First-principles data

## orthorhombic Cd₄Te₃Se in Pmm2, (100) face, outermost layer Cd₂TeSe, subsurface Cd₂Te₂, from the bulk band edges
HSE06 results
surface electron affinity (EA): 4.3 eV